First-principles data

Within r²SCAN, Rb3Y(BO3)2 (space group P-3m1) is found to have a m_h (∥ ab) of 1.5 m₀.
Within r²SCAN, LiPm2OsO6 (space group P21/c) is found to have a hole effective mass at 6° from the normal to the ab plane of 2.2 m₀, a m_h* (∥ b) of 3.3 m₀ and a hole eff. mass (6° from a) of 4.1 m₀.
Within r²SCAN+rVV10, Al2TeSe4 (space group I4/m, #87) is found to have a m_h (∥ ab) of 1.1 m₀ and a hole effective mass along c of 0.82 m₀.
the potassium barium mercury antimonide K2BaHgSb2 (space group Pmc21, #26) was studied in r²SCAN+rVV10, where its m_h* (∥ a) equals 0.25 m₀, its hole effective mass along c equals 0.79 m₀ and its m_h* (∥ b) equals 20 m₀.